First-principles data

formula & symmetry & method & remark & net moment [μB per formula unit] \\
\hline
SnNaP & P6$_3$mc & r²SCAN+rVV10 & - & 0.00 \\
Ba$_3$Ga$_3$Ge$_2$NbO$_{14}$ & P321 & DFT-PBEsol & - & 0.00 \\
LiCs$_2$Ge$_3$As & R3m & hybrid DFT (HSE06) & - & 0.00 \\
Li2Hg2GeSe5 & C2 & DFT (r2SCAN) & - & 0.00 \\
ThTe$_2$ & P42$_1$2 & r²SCAN+rVV10 & - & 0.00 \\
TiGe$_2$N$_4$ & P$\bar{3}$m1 & r²SCAN+rVV10 & - & 0.00 \\
Lu2S3 & R-3c & r²SCANh & - & 0.00 \\
NiCoRu & I4mm & DFT-PBE & another spin order may be lower & 1.26 \\
BeCsPS$_4$ & I$\bar{4}$ & r²SCAN+rVV10 & - & 0.00 \\
rocksalt GdP & - & OFR2 & other calculations of this phase find no net moment & 6.99 \\
IrAgLi$_2$F$_8$ & Cmmm & DFT (r2SCAN) & - & 0.00 \\
PtBa$_2$H$_6$ & I4/mmm & hybrid DFT (HSE06) & - & 0.00 \\
Zn$_2$IrNi$_5$ & P$\bar{1}$ & DFT (r2SCAN) & - & 2.97 \\
NiPtFe$_2$ & Pmmm & BLYP & - & 6.44 \\
Sr4Ta2O9 & P-3m1 & hybrid DFT (HSE06) & - & 0.00 \\
Ni$_2$SrSb$_2$ & I4/mmm & r²SCAN+rVV10 & - & 0.00 \\
ThIrSi3 & I4mm & r²SCAN+rVV10 & - & 0.00 \\
L12 Pt$_3$Cr & Pm$\bar{3}$m & PBE+D3 & - & 2.66 \\
AlICl$_4$ & C2/c & r²SCAN+D4 & - & 0.00 \\
NiFeB$_2$ & I$\bar{4}$m2 & WC & another spin order may be lower & 1.02 \\
Mn3ZnC & Pm-3m & HISS & - & 11.29 \\
TiCr$_2$KF$_{11}$ & C2/m & DFT (r2SCAN) & another spin order may be lower & 6.0 \\
Hf$_3$Al$_2$N$_5$ & P3m1 & DFT (r2SCAN) & the magnetic order is undecided & 0.34 \\
LaOsIr3B4 & P2 & DFT-PBE & - & 0.00 \\
La2FeVS6 & Fm-3m & HSEsol & another spin order may be lower & 6.75 \\
NaAm(CO3)2 & Pmc21 & DFT (r2SCAN) & - & 0.00 \\
Ir$_5$Fe$_2$Si & Pbam & hybrid DFT (HSE06) & not the ground state & 9.59 \\
RuCo2Ir2ZnGa2 & P4mm & r²SCAN+SOC & another spin order may be lower & 4.61 \\
Pd$_2$ThBaP$_2$ & P6$_3$/mmc & DFT (r2SCAN) & - & 0.00 \\
ilmenite-type TiNiO$_3$ & - & hybrid DFT (HSE06) & - & 0.00 \\
SnCrO$_4$ & I$\bar{4}$m2 & HISS & - & 2.00 \\
Ni$_2$MgAs$_2$ & I4/mmm & DFT (r2SCAN) & - & 0.00 \\